First-principles data

At the vdW-DF3-opt1 level, BaNiPb2 in Cmcm shows a density of states N(E) averaged over approximately E_F ± 0.2 eV of 0.707 states/eV per atom. According to DFT-PBEsol, Fe2CoMn3 in P2/m (remark: not the ground state; doubtful) has a density of states N(E) averaged over approximately E_F ± 0.2 eV of 1.464 states/eV per atom. According to DFT-HSE06, the (110) facet of VW3Cr4 in P4/mmm (8.4 Å film) has a density of states N(E) averaged over approximately E_F ± 0.2 eV of 0.549 states/eV per atom. According to DFT (LDA), TiTaIrNi5 in Pmm2 (remark: doubtful: the average over energy may be far from the value at the Fermi level itself, and can even change the other way) has a density of states N(E) averaged over approximately E_F ± 0.2 eV of 0.402 states/eV per atom. At the AM05 level, LiCu2Si in Fm-3m shows a density of states N(E) averaged over approximately E_F ± 0.2 eV of 0.221 states/eV per atom and an average Fermi velocity of 10.71 10⁵ m/s. According to DFT (LDA), Al has a density of states N(E) averaged over approximately E_F ± 0.2 eV of 0.370 states/eV per atom and an average Fermi velocity of 15.13 10⁵ m/s. According to DFT-PBEsol, the (11-20) surface of PtPd2Ge4 in R-3m (3.9 Å film) has a density of states N(E) averaged over approximately E_F ± 0.2 eV of 0.620 states/eV per atom. At the SOGGA level, Ta3Ru4Al in Cmmm shows a density of states N(E) averaged over approximately E_F ± 0.2 eV of 0.764 states/eV per atom. According to HISS, Ti2Au4Ni2B in I4/mmm has a density of states N(E) averaged over approximately E_F ± 0.2 eV of 0.361 states/eV per atom, a spin polarization near E_F of 0.64 % and a maximum spin magnetic moment on a single atom of 1.536 μB. At the DFT-r2SCAN level, RuIn2 in Fddd shows a density of states N(E) averaged over approximately E_F ± 0.2 eV of 0.115 states/eV per atom, a G_VRH of 54.20 GPa, a VRH Young's modulus of 142.7 GPa, an isotropic Poisson ratio (VRH) of 0.317, a longitudinal wave speed c_L in a polycrystal of 4.502 km s⁻¹ and an isotropic aggregate V_S of 2.332 km s⁻¹. According to MS-PBEl, CoN in P-6m2 has a density of states N(E) averaged over approximately E_F ± 0.2 eV of 0.580 states/eV per atom, an average Fermi velocity of 3.799 10⁵ m/s and a relative energy vs. the sphalerite-type polymorph of 389.4 meV/atom. According to vdW-DF-cx, Ni5Ag2Sn in I4/mmm has a density of states N(E) averaged over approximately E_F ± 0.2 eV of 0.990 states/eV per atom. At the sX-LDA level, HfZr2STe5 in Cm shows a density of states N(E) averaged over approximately E_F ± 0.2 eV of 0.170 states/eV per atom. According to DFT-PBEsol, Fr2RhF5 in P4/mmm (-3% biaxial strain in the (001) plane) has a density of states N(E) averaged over approximately E_F ± 0.2 eV of 0.770 states/eV per atom, a spin polarization near E_F of -28.28 %, a maximum spin magnetic moment on a single atom of 0.143 μB, an E_strain of 5.042 meV/atom and a mean in-plane stress σ_∥ (positive = tensile) of -1.217 GPa. According to optB88-vdW, NbBSe in R-3m (-0.75% uniaxial strain along [1-100]) has a density of states N(E) averaged over approximately E_F ± 0.2 eV of 0.236 states/eV per atom. According to HSE06+D3(BJ), HfTi2Te6 in P-31m (+2.4% biaxial strain in the (0001) plane) (remark: doubtful: the average over energy may be far from the value at the Fermi level itself, and can even change the other way) has a density of states N(E) averaged over approximately E_F ± 0.2 eV of 0.211 states/eV per atom. According to r²SCAN+rVV10, La2Cr2CSi2 in I4/mmm (at 4 GPa) has a density of states N(E) averaged over approximately E_F ± 0.2 eV of 0.758 states/eV per atom. At the HSE03+SOC level, PdO2F in C222_1 shows a density of states N(E) averaged over approximately E_F ± 0.2 eV of 0.463 states/eV per atom. At the DFT-r2SCAN level, La4Al3Ga in C2/m shows a density of states N(E) averaged over approximately E_F ± 0.2 eV of 0.439 states/eV per atom, a G_VRH of 34.83 GPa, a VRH Young's modulus of 86.26 GPa, an isotropic Poisson ratio (VRH) of 0.238, a longitudinal wave speed c_L in a polycrystal of 4.261 km s⁻¹ and an isotropic aggregate V_S of 2.498 km s⁻¹. According to TPSS, NiCu5Sn2 in Pmm2 has a density of states N(E) averaged over approximately E_F ± 0.2 eV of 0.341 states/eV per atom. At the MS2 level, BaMgGaSn2 in I-4m2 shows a density of states N(E) averaged over approximately E_F ± 0.2 eV of 0.543 states/eV per atom. According to DFT (LDA), KRuO3 in P2_1/m has a density of states N(E) averaged over approximately E_F ± 0.2 eV of 0.688 states/eV per atom and a maximum spin magnetic moment on a single atom of 0.000 μB. At the DFT-r2SCAN level, ScTiPt in P-62m shows a density of states N(E) averaged over approximately E_F ± 0.2 eV of 0.593 states/eV per atom. According to DFT-PBEsol, PdCoNiAuIn6 in Pm (+3% biaxial strain in the (001) plane, other dimensions held) has a density of states N(E) averaged over approximately E_F ± 0.2 eV of 0.376 states/eV per atom and a mean in-plane stress σ_∥ (positive = tensile) of 6.177 GPa. According to DFT-HSE06, the (11-20) surface of W2C in P-31m (7.8 Å film) has a density of states N(E) averaged over approximately E_F ± 0.2 eV of 0.460 states/eV per atom. At the DFT-HSE06 level, HgSnS2 in Amm2 (on the lattice of PbSnS2) shows a density of states N(E) averaged over approximately E_F ± 0.2 eV of 0.217 states/eV per atom and an average Fermi velocity of 5.747 10⁵ m/s. According to r²SCAN+rVV10, Hf3VC2Si2 in P3m1 has a density of states N(E) averaged over approximately E_F ± 0.2 eV of 0.351 states/eV per atom, a spin polarization near E_F of 5.75 % and a maximum spin magnetic moment on a single atom of 0.641 μB. At the HISS level, Y2ZnAl6 in C2/m shows a density of states N(E) averaged over approximately E_F ± 0.2 eV of 0.224 states/eV per atom. According to GFN1-xTB (tight binding), 1T-TiS2 in P-3m1 (+1.5% shear strain between [1-100] and [11-20]) has a density of states N(E) averaged over approximately E_F ± 0.2 eV of 1.665 states/eV per atom, an average Fermi velocity of 0.513 10⁵ m/s, an E_strain of 0.550 meV/atom and a shear stress σ_s of 0.669 GPa. According to DFT-HSE06, the (100) facet of VCoGe in Pnma (11.9 Å film) has a density of states N(E) averaged over approximately E_F ± 0.2 eV of 0.291 states/eV per atom. At the LDA (VWN) level, ordered SnSSe0.5Te0.5 in P3m1 (+1% uniaxial strain along [1-100]) shows a density of states N(E) averaged over approximately E_F ± 0.2 eV of 0.230 states/eV per atom. According to DFT-r2SCAN, HfTiZnIn in P4mm (+2.4% biaxial strain in the (001) plane, other dimensions held) has a density of states N(E) averaged over approximately E_F ± 0.2 eV of 0.986 states/eV per atom, an average Fermi velocity of 2.525 10⁵ m/s, an E_strain of 15.10 meV/atom and a mean in-plane stress σ_∥ (positive = tensile) of 5.127 GPa.